{"formula": "RaSb2O6", "sg": "P-31m", "xc": "GGA-PBEsol", "reciprocal of the direction-averaged inverse hole effective mass [m_0]": 2.082, "G_Hill [GPa]": 40.32, "aggregate Young's modulus Y (VRH) [GPa]": 105.5, "single-crystal elastic constant C11 [GPa]": 196.9, "single-crystal elastic constant C12 [GPa]": 95.11}
{"formula": "Bi2 O1 Sr5 Te1", "sg": "P4/mmm, #123", "case": "4.5 GPa", "xc": "GGA-PBEsol", "reciprocal of the direction-averaged inverse hole effective mass [m_0]": 0.140}
{"formula": "MgScAlTe4", "sg": "I-4", "case": "+1% uniaxial strain along [110]", "xc": "GGA-PBEsol", "remark": "doubtful", "reciprocal of the direction-averaged inverse hole effective mass [m_0]": 0.960}
{"formula": "Mg2 S2 Se3 Te1 Zn4", "sg": "P1, #1", "xc": "HSE06 hybrid DFT", "reciprocal of the direction-averaged inverse hole effective mass [m_0]": 0.411, "G_Hill [GPa]": 23.93, "aggregate Young's modulus Y (VRH) [GPa]": 63.10, "highest Γ-point phonon frequency of the simulation cell [cm^-1]": 341.2, "formation energy referenced to the P3 phases of Mg₂Zn₄S₅Te and Mg₂Zn₄Se₅Te [meV/atom]": 6.277, "Poisson's ratio (Hill)": 0.318}
{"formula": "Au1 Cs3 Ge4", "sg": "Pmmn, #59", "case": "(001) biaxial strain, ε∥ = +2.4%, ε⊥ = 0", "xc": "r2SCAN meta-GGA", "remark": "doubtful", "reciprocal of the direction-averaged inverse hole effective mass [m_0]": 0.467}
{"formula": "CuZn2AlS4", "sg": "I-42m", "xc": "DFT-LDA", "reciprocal of the direction-averaged inverse hole effective mass [m_0]": 0.542}
{"formula": "C₁₀H₁₆N₂S₂", "sg": "P1̄, #2", "case": "1 GPa", "xc": "DFT-LDA", "reciprocal of the direction-averaged inverse hole effective mass [m_0]": 1.468}
{"formula": "CaSiN2", "sg": "I-42d", "xc": "GGA-PBEsol", "reciprocal of the direction-averaged inverse hole effective mass [m_0]": 1.272, "G_Hill [GPa]": 78.12, "aggregate Young's modulus Y (VRH) [GPa]": 198.2, "single-crystal elastic constant C11 [GPa]": 346.9, "single-crystal elastic constant C12 [GPa]": 72.41}
{"formula": "scandium niobate", "sg": "Cmmm, #65", "case": "+1.6% [100] uniaxial strain", "xc": "DFT-LDA", "reciprocal of the direction-averaged inverse hole effective mass [m_0]": 2.175, "strain energy Es [meV/atom]": 4.040, "axial stress under uniaxial loading (tensile positive) [GPa]": 6.970}
{"formula": "Ba3Ti2O7", "sg": "I4/mmm", "xc": "GGA-PBEsol", "remark": "doubtful", "reciprocal of the direction-averaged inverse hole effective mass [m_0]": 1.226}
{"formula": "calcium orthogermanate", "sg": "I4/mmm, #139", "case": "16 GPa", "xc": "GGA-PBEsol", "reciprocal of the direction-averaged inverse hole effective mass [m_0]": 1.186}
{"formula": "Fr2LuAgI6", "sg": "Fm-3m", "xc": "r2SCAN+SOC", "reciprocal of the direction-averaged inverse hole effective mass [m_0]": 0.546}